NpLa2Cs3Se6 (C2/m, monoclinic) by r2SCAN+rVV10 => average Bader charge of Cs 0.77 e, average Bader charge of La 1.85 e, average Bader charge of Np 1.82 e, average Bader charge of Se -1.31 e
C2H18CoN2O12S2 (P-1, triclinic) by r2SCAN+U+rVV10 => average Bader charge of N -1.17 e, average Bader charge of H 0.47 e, average Bader charge of Co 1.52 e, average Bader charge of C 0.31 e, average Bader charge of S 4.07 e, average Bader charge of O -1.37 e
AuSr2Si3 (Fmmm, orthorhombic) by r2SCAN meta-GGA => average Bader charge of Sr 1.40 e, average Bader charge of Au -1.33 e, average Bader charge of Si -0.49 e
β1-ZnNi by r2SCAN meta-GGA => average Bader charge of Ni -0.23 e, average Bader charge of Zn 0.23 e
Zn4FeSe5 (Cm) by r2SCAN meta-GGA => average Bader charge of Zn 0.83 e, average Bader charge of Fe 0.97 e, average Bader charge of Se -0.86 e
SnAuNa (Pnma, orthorhombic) by r2SCAN meta-GGA => average Bader charge of Na 0.82 e, average Bader charge of Au -1.11 e, average Bader charge of Sn 0.29 e
ScAuZn (P-6m2) by r2SCAN meta-GGA => average Bader charge of Sc 1.63 e, average Bader charge of Au -1.45 e, average Bader charge of Zn -0.17 e
Al3CuHf3Si2 (P-62m, hexagonal) by r2SCAN meta-GGA => average Bader charge of Hf 1.33 e, average Bader charge of Cu -2.75 e, average Bader charge of Al 1.27 e, average Bader charge of Si -2.54 e
Zn2Cu (C2/m, monoclinic) by r2SCAN meta-GGA => average Bader charge of Cu -0.16 e, average Bader charge of Zn 0.08 e
InCuF6 (R-3, rhombohedral) by r2SCAN meta-GGA => average Bader charge of Cu 1.81 e, average Bader charge of In 2.25 e, average Bader charge of F -0.68 e
C16H12Br2N4O2 (P-1, triclinic) by r2SCAN+rVV10 => average Bader charge of C 0.25 e, average Bader charge of H 0.18 e, average Bader charge of O -1.23 e, average Bader charge of N -0.89 e, average Bader charge of Br -0.07 e
C20H28AuS6 (P-1) by r2SCAN+rVV10 => average Bader charge of Au 0.42 e, average Bader charge of C -0.06 e, average Bader charge of H 0.01 e, average Bader charge of S 0.09 e
Y5SbSe4 (Immm, orthorhombic) by r2SCAN+rVV10 => average Bader charge of Y 1.69 e, average Bader charge of Sb -1.87 e, average Bader charge of Se -1.65 e
B2 IrY by r2SCAN meta-GGA => average Bader charge of Y 1.70 e, average Bader charge of Ir -1.70 e
K2ErTmTe4 (P2/m) by r2SCAN+rVV10 => average Bader charge of K 0.79 e, average Bader charge of Er 1.81 e, average Bader charge of Tm 1.82 e, average Bader charge of Te -1.30 e
Ag4Te (I4/m, tetragonal) by r2SCAN meta-GGA => average Bader charge of Ag 0.07 e, average Bader charge of Te -0.30 e
Sn4Pd2Mn (R-3m, rhombohedral) by r2SCAN meta-GGA => average Bader charge of Mn 0.61 e, average Bader charge of Pd -0.87 e, average Bader charge of Sn 0.29 e
Zn2BaLi2Si2 (R-3m, rhombohedral) by r2SCAN meta-GGA => average Bader charge of Li 0.86 e, average Bader charge of Ba 1.25 e, average Bader charge of Zn -0.22 e, average Bader charge of Si -1.26 e
ZnPd4Mg2Y (R-3m, rhombohedral) by r2SCAN meta-GGA => average Bader charge of Y 1.70 e, average Bader charge of Mg 1.56 e, average Bader charge of Pd -1.29 e, average Bader charge of Zn 0.32 e
Ba5RhAg2 (C2/c) by r2SCAN meta-GGA => average Bader charge of Ba 0.94 e, average Bader charge of Rh -1.76 e, average Bader charge of Ag -1.48 e
Pb2MnSbO8 (C2/m) by r2SCAN meta-GGA => average Bader charge of Pb 2.21 e, average Bader charge of Mn 1.88 e, average Bader charge of Sb 3.06 e, average Bader charge of O -1.17 e
Ru4CuBa10O20 (I4/m, tetragonal) by r2SCAN+U => average Bader charge of Ba 1.55 e, average Bader charge of Cu 1.22 e, average Bader charge of Ru 1.91 e, average Bader charge of O -1.22 e
Zn3Ag2Cu (Cmmm, orthorhombic) by r2SCAN meta-GGA => average Bader charge of Cu -0.19 e, average Bader charge of Ag -0.29 e, average Bader charge of Zn 0.25 e
VRb4F6 (R-3c, rhombohedral) by r2SCAN+U => average Bader charge of Rb 0.89 e, average Bader charge of V 1.59 e, average Bader charge of F -0.86 e
Ca3Ag2Au9 (Immm) by r2SCAN meta-GGA => average Bader charge of Ca 1.50 e, average Bader charge of Ag 0.07 e, average Bader charge of Au -0.52 e
Ag2SnTeO6 (C2/m) by r2SCAN meta-GGA => average Bader charge of Ag 0.70 e, average Bader charge of Sn 2.64 e, average Bader charge of Te 3.44 e, average Bader charge of O -1.25 e
PbCaNa2F8 (Pmmm, orthorhombic) by r2SCAN meta-GGA => average Bader charge of Na 0.91 e, average Bader charge of Ca 1.70 e, average Bader charge of Pb 2.51 e, average Bader charge of F -0.75 e
PtCuSb (Cmce) by r2SCAN meta-GGA => average Bader charge of Pt -0.80 e, average Bader charge of Cu 0.21 e, average Bader charge of Sb 0.59 e
HgRaF5 (Immm, orthorhombic) by r2SCAN meta-GGA => average Bader charge of Ra 1.82 e, average Bader charge of Hg 1.61 e, average Bader charge of F -0.69 e
SrCa12Ag6 (Im-3) by r2SCAN meta-GGA => average Bader charge of Sr -2.57 e, average Bader charge of Ca 1.14 e, average Bader charge of Ag -1.85 e
TaCuZn (I4mm) by r2SCAN meta-GGA => average Bader charge of Ta 0.65 e, average Bader charge of Cu -0.46 e, average Bader charge of Zn -0.19 e
IrMo2Ti3 (Cmmm, orthorhombic) by r2SCAN meta-GGA => average Bader charge of Ti 1.25 e, average Bader charge of Mo -0.90 e, average Bader charge of Ir -1.95 e